{"formula": "Sr4PN3", "sg": "Cm", "xc": "DFT-PBEsol", "unit cell volume [Å³]": 380.5, "number of atoms in the cell": 16, "volume per atom [Å³]": 23.78}
{"formula": "Sc₂Si", "sg": "I4/mcm, tetragonal", "xc": "DFT (r2SCAN)", "unit cell volume [Å³]": 243.4, "number of atoms in the cell": 12, "volume per atom [Å³]": 20.28}
{"formula": "copper indium selenide", "sg": "Pmn2₁, orthorhombic", "xc": "MACE-MPA-0 (machine-learned potential)", "unit cell volume (Z = 2) [Å³]": 204.7, "volume per atom [Å³]": 25.59}
{"formula": "Cd₃O(OH)₄", "sg": "R3̄m, rhombohedral", "xc": "vdW-DF-cx", "unit cell volume (hexagonal axes) [Å³]": 369.7, "number of formula units Z": 3}
{"formula": "Mo₆C₂AsP", "sg": "Amm2, orthorhombic", "xc": "hybrid DFT (HSE06)", "unit cell volume (20 atoms) [Å³]": 258.7}
{"formula": "Fr₄SeS₅", "sg": "Cm, monoclinic", "xc": "DFT (r2SCAN)", "unit cell volume [Å³]": 749.0, "number of formula units Z": 2, "volume per atom [Å³]": 37.45}
{"formula": "SrIrIn", "sg": "Pnma, orthorhombic", "xc": "SevenNet-l3i5 (machine-learned potential)", "unit cell volume (Z = 4) [Å³]": 293.0}
{"formula": "U₂N₂Se", "sg": "I4/mmm, tetragonal", "xc": "DFT (r2SCAN)", "unit cell volume [Å³]": 180.6, "number of atoms in the cell": 10, "volume per atom [Å³]": 18.06}
{"formula": "InAl4Sb5", "sg": "Imm2", "xc": "DFT (r2SCAN)", "unit cell volume [Å³]": 610.4, "number of formula units Z": 2}
{"formula": "PtPdSi₂", "sg": "Pmn2₁, orthorhombic", "xc": "DFT-PBE", "unit cell volume (Z = 2) [Å³]": 123.0}
{"formula": "MnCo₂Ga₄", "sg": "Cmmm, orthorhombic", "xc": "DFT (r2SCAN)", "unit cell volume (14 atoms) [Å³]": 190.1, "volume per atom [Å³]": 13.58}
{"formula": "Sc₃Ir₂Co", "sg": "Cmmm, orthorhombic", "xc": "PET-OMat-S (machine-learned potential)", "unit cell volume (Z = 4) [Å³]": 392.8}
{"formula": "Ta₃Nb₂VN₆", "sg": "P6̄, hexagonal", "xc": "DFT-PBE", "unit cell volume (12 atoms) [Å³]": 134.4}
{"formula": "V2Pd5Pt", "sg": "I4/mmm", "xc": "DFT-PBEsol", "remark": "not the ground state", "unit cell volume (16 atoms) [Å³]": 226.9}
{"formula": "CuAlCl4", "sg": "P-42c", "xc": "PET-OMat-S (machine-learned potential)", "unit cell volume [Å³]": 315.6, "number of atoms in the cell": 12}
{"formula": "antifluorite Mg2Ge", "sg": "Fm-3m", "xc": "hybrid DFT (HSE06)", "unit cell volume [Å³]": 260.0, "number of formula units Z": 4, "volume per atom [Å³]": 21.66}
{"formula": "CaAl2Si6O16·5H2O", "sg": "P21", "xc": "DFT (r2SCAN)", "unit cell volume (80 atoms) [Å³]": 908.8}
{"formula": "Y₂ScAu₃", "sg": "P4/mmm, tetragonal", "xc": "DFT (r2SCAN)", "unit cell volume [Å³]": 130.6, "number of atoms in the cell": 6, "volume per atom [Å³]": 21.77}
{"formula": "beta-CoSn₃", "xc": "DFT (r2SCAN)", "unit cell volume (Z = 16) [Å³]": 1347}
{"formula": "Ti₂GaC", "sg": "R3m, rhombohedral", "xc": "DFT-PBEsol", "unit cell volume (hexagonal axes, 12 atoms) [Å³]": 160.3}
{"formula": "La₂YLuO₆", "sg": "P3m1, trigonal", "xc": "DFT-PBE", "unit cell volume [Å³]": 148.8, "number of atoms in the cell": 10}
{"formula": "CdHg₄SeS₄", "sg": "P1, triclinic", "xc": "BEEF-vdW", "unit cell volume [Å³]": 283.8, "number of formula units Z": 1}
{"formula": "NaSnC₈", "sg": "P3̄m1, trigonal", "xc": "r2SCAN+rVV10", "unit cell volume (Z = 2) [Å³]": 277.2, "volume per atom [Å³]": 13.86}
{"formula": "Na₃AgLi₄S₄", "sg": "P4̄3m, cubic", "xc": "PET-OMAD-S (machine-learned potential)", "unit cell volume (Z = 1) [Å³]": 225.0}